formula; symmetry; case; theory; remark; result
AuCu; Pm-3m; -; BEEF-vdW; -; density of electronic states g(E) within roughly 0.4 eV on either side of the Fermi level 0.286 states/eV per atom
NbSn2S6; R-3; -; r2SCAN+D3(BJ); -; density of electronic states g(E) within roughly 0.2 eV on either side of the Fermi level 0.253 states/eV per atom
Tl4Ru4O13; F-43m; -; DFT (r2SCAN); -; K0 150 GPa
RbInTe2; I4/mcm; electron carriers; r2SCAN + spin-orbit coupling; -; "largest ratio of power factor to scattering time at room temperature 11 ×10¹⁰ W/(m K² s); largest ratio of power factor to scattering time at 600 K 25 ×10¹⁰ W/(m K² s); largest ratio of power factor to scattering time at 900 K 40 ×10¹⁰ W/(m K² s)"
MgMnNi4; F-43m; -; DFT (r2SCAN); -; "volume dependence of the magnetic moment, ∂ln m/∂ln V 0.46; bulk modulus (K) 151 GPa"
glassy zirconium-aluminum-oxygen (18.2 at.% Zr, 18.2 at.% Al and 63.6 at.% O); -; Hf on the Zr site (Hf_Zr); hybrid DFT (HSE06); "this method missed its lab check; a learned potential made the glass; only 2 of 6 sites gave a value"; σ of the vertical level E − EV over sites, q = -1 → 0 0.26 eV
NaAgTiCl6; P312; -; r2SCAN+rVV10 shifted to the HSE06 gap; -; "n∞ 2.02; high-frequency dielectric constant ε∞ 4.10; refractive index at 589 nm 2.30; Δn (long-wavelength limit) 0.086; birefringence value (Δn) at λ = 589 nm 0.231; threshold energy for direct absorption of 1 per micrometer 2.40 eV"
MgBi2; Cmcm; -; r2SCAN+rVV10; -; "reflectivity at 450 nm 59 %; reflectivity at 550 nm 58 %; reflectivity at 633 nm 63 %; reflectivity at 650 nm 64 %"